First-principles data

Crystal; Space group; Theory; States at the Fermi level [per eV per atom]
hexagonal Zn3Ag2Ac; P6/mmm; r²SCAN; 0.50
orthorhombic In3Ag2Hf3; Immm; r²SCAN; 0.40
rhombohedral PaIn2MnO6; R3; r²SCAN+U; 0.37
orthorhombic Co2MgY2; Immm; r²SCAN; 0.55
tetragonal Al3HfSc12; P4/mmm; r²SCAN; 0.75
monoclinic Au11CaGe; C2/m; r²SCAN; 0.29
tetragonal Pa4CdO10; I4/m; r²SCAN; 0.36
tetragonal PtNb2Zr2; I4/mmm; r²SCAN; 0.89
trigonal Fe2Cr; P-3m1; r²SCAN; 0.81
monoclinic AlInMg5; C2/c; r²SCAN; 0.35
orthorhombic CoUGe; Pnma; r²SCAN; 0.48
orthorhombic Ga3AuCa; Cmcm; r²SCAN; 0.31
AgAu2Al2; P-1; r²SCAN; 0.22
cubic Rh2ScSb; Fm-3m; r²SCAN; 0.92
orthorhombic Rh6MnMo5; Cmmm; r²SCAN; 0.55
orthorhombic PtPd5; Cmmm; r²SCAN; 1.44
rhombohedral InAu5; R32; r²SCAN; 0.29
monoclinic Al11PtMg17; Cm; r²SCAN; 0.34
hexagonal V4GeSiN2; P-6m2; r²SCAN; 0.48
Ti5NbSn2; I4/mmm; r²SCAN; 0.75
monoclinic Au4AgCu; C2/m; r²SCAN; 0.26
hexagonal CoTi5; P63/mmc; r²SCAN; 1.15
monoclinic Zn2Pt4Pd3; C2/m; r²SCAN; 0.79
Mg3CuAg4; I4/mmm; r²SCAN; 0.28